Calculated properties

Hg3Br5F [P-1, no. 2] by r²SCAN+rVV10 => d_NN(Hg–F) 2.07 angstrom, d_NN(Hg–Br) 2.44 angstrom
AlGaN2 (100) [wurtzite (11-20)] covered by ZrRu (110), coincidence cell 4 by r²SCAN+rVV10 => closest atomic contact across the interface 2.11 angstrom, interface dipole potential -0.0991 eV
Nb2O3 [C2/c] by r²SCAN => mass per unit volume 6.70 g/cc, decomposition energy ΔE_d (compound minus competing phases) 155 meV/atom, E_coh 6.71 eV per atom, DOS(E_F) 0.07 per eV per atom
AmNi2GeP [I4mm] by r²SCAN => g(E_F) 0.71 per eV per atom
BaCaRu2O6 [P3m1, no. 156] by vdW-DF2 (remark: doubtful: it includes the strain energy of another functional's geometry) => E_form -2.06 eV per atom
diaboleite (Pb2Cu(OH)4Cl2) by r²SCAN+U+rVV10 => H quadrupolar coupling constant C_Q (absolute value) 0.276 MHz, highest H NQR frequency 0.207 MHz
ZrHf2Mo [P4/mmm] by PET-OMat-S (machine-learned potential) => frequency of the lowest Γ-point optical mode (negative values denote imaginary frequencies) 66.77 cm^-1
non-crystalline GeAsSe (atomic ratio Ge:As:Se = 16:11:73) by r²SCAN+rVV10 (remark: a learned potential made the glass) => constant-volume specific heat (harmonic approximation, 100 K) 0.220 kJ/(kg K), constant-volume specific heat (harmonic approximation, 150 K) 0.264 kJ/(kg K), constant-volume specific heat (harmonic approximation, 200 K) 0.286 kJ/(kg K), constant-volume specific heat (harmonic approximation, 250 K) 0.297 kJ/(kg K), constant-volume specific heat (harmonic approximation, 300 K) 0.304 kJ/(kg K), constant-volume specific heat (harmonic approximation, 400 K) 0.312 kJ/(kg K)
Cr3Si-type trimolybdenum silicide by r²SCAN+D4 => cell length a 4.873 angstrom [lab value: a = 4.888 Å (A15)]
Ni3Al in contact with amorphous HfO2 by r²SCAN (remark: a learned potential made the glass) => workfunction of the detached gate metal 4.33 eV, unrelaxed W_ad 2.05 J m⁻²
PtSnSe [Pca21, no. 29], electrons as charge carriers by HSE06 + SOC => maximum S²σ/τ at room temperature for abs(S) ≥ 100 μV/K 8.1 ×10¹⁰ W/(m K² s)
hafnium germanate [I41/a, no. 88], temp. 300 K by r²SCAN => lattice contribution to the thermal conductivity parallel to a 14 W/(m K), LTC along the b-axis 14 W/(m K), κ_L along c 9.7 W/(m K)
ScHf3C2S2 [P3m1, no. 156] by SevenNet-0 (machine-learned potential) => frequency of the lowest Γ-point optical mode (negative values denote imaginary frequencies) 54.62 cm^-1
BaNi(CO3)2 [R-3m, no. 166] by r²SCAN+U => CBM effective mass 3.60 m₀
Ag2InAlTe4 [I-4, no. 82] by r²SCAN+rVV10 => E_form -0.36 eV per atom
CaTaWO6 [P42nm, no. 102], temp. 600 K by r²SCAN+U => median mean free path Λ of thermal energy carriers 15 nm, median group speed of heat-conducting phonon modes 2.9 km/s, median heat-carrier lifetime 4.1 ps
InGe2NbO8 [I-4m2, no. 119] by r²SCAN => hole effective mass in the ab plane 3.7 m₀, m_h* along c 2.5 m₀
hexagonal Si3N4 (10-10) covered by ThRh3 (111) by r²SCAN+rVV10 => closest atomic contact across the interface 2.10 angstrom, interface dipole potential -1.65 eV
Ti4Mo2C3P3 [C2/c, no. 15] by r²SCAN => lightness in the CIE L*a*b* color space 76, CIELAB a* (+ red, − green) 1, b* 2, CIELAB chroma C* 2
MnGe2 [I4/mcm, no. 140], dilute limit of Li doping by r²SCAN => enthalpy of solution of Li -0.33 eV, solution energy of Li at the solubility limit 0.28 eV, Li impurity relaxation volume Ω_rel 4.1 Å3
Mg2MnPd3 [P-3m1] by r²SCAN (remark: not the ground state) => N(E) within ~0.4 eV of E_F 0.394 states/eV per atom, spin polarization around the Fermi energy -15.72 %, highest spin moment of any atom 4.278 Bohr magnetons
Ba2Ni3As4 [Fmmm, no. 69] by r²SCAN => real part of the dielectric function at 633 nm 10, ε_2 at 633 nm 13
Na3Y(BO3)2 [P21/c, no. 14] by r²SCAN => electron–LO-phonon coupling constant α_e 3.43, polaronic binding energy of a conduction electron 188 meV, electron polaron mass 1.2 m₀, α_h 16.3, average LO phonon energy 52 meV
vanadyl arsenate [Pnma, no. 62] by r²SCAN => mass per unit volume 3.77 g/cc